First-principles data

When Sc5Sb [Cmmm] is calculated with r2SCAN, the reflectivity for light of wavelength 450 nm is 40 %, the reflectivity for light of wavelength 550 nm is 43 %, the reflectivity for light of wavelength 633 nm is 47 % and the reflectivity for light of wavelength 650 nm is 48 %.
When Pd2Pt3Al2 [#12] is calculated with r2SCAN, the reflectivity for light of wavelength 450 nm is 55 %, the reflectivity for light of wavelength 550 nm is 60 %, the reflectivity for light of wavelength 633 nm is 60 % and the reflectivity for light of wavelength 650 nm is 60 %.
When LuNi4Cd [#216] is calculated with r2SCAN, the reflectivity for light of wavelength 450 nm is 46 %, the reflectivity for light of wavelength 550 nm is 62 %, the reflectivity for light of wavelength 633 nm is 67 % and the reflectivity for light of wavelength 650 nm is 68 %.
We ran r2SCAN on MgTaB4 [#71] and found that its reflectivity for light of wavelength 450 nm is 45 %, its reflectivity for light of wavelength 550 nm is 48 %, its reflectivity for light of wavelength 633 nm is 52 % and its reflectivity for light of wavelength 650 nm is 53 %.
We ran r2SCAN+rVV10 on Ca3BiTe4 [#139] and found that its reflectivity for light of wavelength 450 nm is 25 %, its reflectivity for light of wavelength 550 nm is 13 %, its reflectivity for light of wavelength 633 nm is 34 % and its reflectivity for light of wavelength 650 nm is 48 %.
We ran r2SCAN on SrPd4Cu2Ga [#166] and found that its reflectivity for light of wavelength 450 nm is 51 %, its reflectivity for light of wavelength 550 nm is 55 %, its reflectivity for light of wavelength 633 nm is 58 % and its reflectivity for light of wavelength 650 nm is 58 %.
When Mg2Cu4Zn3 [C2/m] is calculated with r2SCAN, the reflectivity for light of wavelength 450 nm is 62 %, the reflectivity for light of wavelength 550 nm is 56 %, the reflectivity for light of wavelength 633 nm is 63 % and the reflectivity for light of wavelength 650 nm is 66 %.
When Rh2Pt [Pnma] is calculated with r2SCAN, the reflectivity for light of wavelength 450 nm is 77 %, the reflectivity for light of wavelength 550 nm is 81 %, the reflectivity for light of wavelength 633 nm is 82 % and the reflectivity for light of wavelength 650 nm is 82 %.
We ran r2SCAN on Y4Rh7Si6 [Im-3m] and found that its reflectivity for light of wavelength 450 nm is 46 %, its reflectivity for light of wavelength 550 nm is 51 %, its reflectivity for light of wavelength 633 nm is 55 % and its reflectivity for light of wavelength 650 nm is 55 %.
When La4RhSe3 [Cmmm] is calculated with r2SCAN+rVV10, the reflectivity for light of wavelength 450 nm is 34 %, the reflectivity for light of wavelength 550 nm is 25 %, the reflectivity for light of wavelength 633 nm is 28 % and the reflectivity for light of wavelength 650 nm is 29 %.
When TaAu3 [#59] is calculated with r2SCAN, the reflectivity for light of wavelength 450 nm is 44 %, the reflectivity for light of wavelength 550 nm is 50 %, the reflectivity for light of wavelength 633 nm is 52 % and the reflectivity for light of wavelength 650 nm is 53 %.
When Cu2Au3Al2 [#71] is calculated with r2SCAN, the reflectivity for light of wavelength 450 nm is 61 %, the reflectivity for light of wavelength 550 nm is 61 %, the reflectivity for light of wavelength 633 nm is 61 % and the reflectivity for light of wavelength 650 nm is 62 %.
We ran r2SCAN on Sc3P2 [#62] and found that its reflectivity for light of wavelength 450 nm is 36 %, its reflectivity for light of wavelength 550 nm is 29 %, its reflectivity for light of wavelength 633 nm is 30 % and its reflectivity for light of wavelength 650 nm is 32 %.
We ran r2SCAN on ZrPd5Sn [#123] and found that its reflectivity for light of wavelength 450 nm is 59 %, its reflectivity for light of wavelength 550 nm is 65 %, its reflectivity for light of wavelength 633 nm is 64 % and its reflectivity for light of wavelength 650 nm is 63 %.
We ran r2SCAN on Rh3As2 [#11] and found that its reflectivity for light of wavelength 450 nm is 52 %, its reflectivity for light of wavelength 550 nm is 52 %, its reflectivity for light of wavelength 633 nm is 53 % and its reflectivity for light of wavelength 650 nm is 52 %.
We ran r2SCAN on ScZrAs [P4/nmm] and found that its reflectivity for light of wavelength 450 nm is 44 %, its reflectivity for light of wavelength 550 nm is 38 %, its reflectivity for light of wavelength 633 nm is 42 % and its reflectivity for light of wavelength 650 nm is 44 %.
We ran r2SCAN+rVV10 on Hg4TeSe2S [#121] and found that its reflectivity for light of wavelength 450 nm is 32 %, its reflectivity for light of wavelength 550 nm is 36 %, its reflectivity for light of wavelength 633 nm is 34 % and its reflectivity for light of wavelength 650 nm is 33 %.
When Ni2Pt3Zn [P4/mmm] is calculated with r2SCAN, the reflectivity for light of wavelength 450 nm is 63 %, the reflectivity for light of wavelength 550 nm is 63 %, the reflectivity for light of wavelength 633 nm is 61 % and the reflectivity for light of wavelength 650 nm is 63 %.
When MgAgAl [#62] is calculated with r2SCAN, the reflectivity for light of wavelength 450 nm is 72 %, the reflectivity for light of wavelength 550 nm is 64 %, the reflectivity for light of wavelength 633 nm is 59 % and the reflectivity for light of wavelength 650 nm is 58 %.
We ran r2SCAN on Cs5Hg19 [#87] and found that its reflectivity for light of wavelength 450 nm is 43 %, its reflectivity for light of wavelength 550 nm is 39 %, its reflectivity for light of wavelength 633 nm is 37 % and its reflectivity for light of wavelength 650 nm is 38 %.
When Ba2Pd6GaSn [#12] is calculated with r2SCAN, the reflectivity for light of wavelength 450 nm is 55 %, the reflectivity for light of wavelength 550 nm is 52 %, the reflectivity for light of wavelength 633 nm is 50 % and the reflectivity for light of wavelength 650 nm is 49 %.
When Sr2SbO2Te2 [#12] is calculated with r2SCAN+rVV10, the reflectivity for light of wavelength 450 nm is 24 %, the reflectivity for light of wavelength 550 nm is 25 %, the reflectivity for light of wavelength 633 nm is 31 % and the reflectivity for light of wavelength 650 nm is 31 %.
We ran r2SCAN on Cu5Zn [#12] and found that its reflectivity for light of wavelength 450 nm is 57 %, its reflectivity for light of wavelength 550 nm is 69 %, its reflectivity for light of wavelength 633 nm is 83 % and its reflectivity for light of wavelength 650 nm is 86 %.
We ran r2SCAN on Sc4Ag3Au [#123] and found that its reflectivity for light of wavelength 450 nm is 36 %, its reflectivity for light of wavelength 550 nm is 30 %, its reflectivity for light of wavelength 633 nm is 44 % and its reflectivity for light of wavelength 650 nm is 48 %.
We ran r2SCAN on MgPt3In2 [#10] and found that its reflectivity for light of wavelength 450 nm is 50 %, its reflectivity for light of wavelength 550 nm is 57 %, its reflectivity for light of wavelength 633 nm is 62 % and its reflectivity for light of wavelength 650 nm is 63 %.
We ran r2SCAN on Mo2NiPt [#59] and found that its reflectivity for light of wavelength 450 nm is 62 %, its reflectivity for light of wavelength 550 nm is 60 %, its reflectivity for light of wavelength 633 nm is 59 % and its reflectivity for light of wavelength 650 nm is 60 %.
When Zr3PdN [Cmcm] is calculated with r2SCAN, the reflectivity for light of wavelength 450 nm is 45 %, the reflectivity for light of wavelength 550 nm is 57 %, the reflectivity for light of wavelength 633 nm is 55 % and the reflectivity for light of wavelength 650 nm is 55 %.
When LaCu2In2 [#139] is calculated with r2SCAN, the reflectivity for light of wavelength 450 nm is 45 %, the reflectivity for light of wavelength 550 nm is 53 %, the reflectivity for light of wavelength 633 nm is 56 % and the reflectivity for light of wavelength 650 nm is 55 %.
We ran r2SCAN on MgNi6Sn6 [#191] and found that its reflectivity for light of wavelength 450 nm is 48 %, its reflectivity for light of wavelength 550 nm is 50 %, its reflectivity for light of wavelength 633 nm is 53 % and its reflectivity for light of wavelength 650 nm is 53 %.
When ScMgHfFe [#99] is calculated with r2SCAN, the reflectivity for light of wavelength 450 nm is 51 %, the reflectivity for light of wavelength 550 nm is 55 %, the reflectivity for light of wavelength 633 nm is 54 % and the reflectivity for light of wavelength 650 nm is 55 %.
When Sr2PdSb3 [#25] is calculated with r2SCAN+rVV10, the reflectivity for light of wavelength 450 nm is 45 %, the reflectivity for light of wavelength 550 nm is 46 %, the reflectivity for light of wavelength 633 nm is 46 % and the reflectivity for light of wavelength 650 nm is 45 %.
When Ti4GeAsN2 [#187] is calculated with r2SCAN, the reflectivity for light of wavelength 450 nm is 53 %, the reflectivity for light of wavelength 550 nm is 54 %, the reflectivity for light of wavelength 633 nm is 56 % and the reflectivity for light of wavelength 650 nm is 55 %.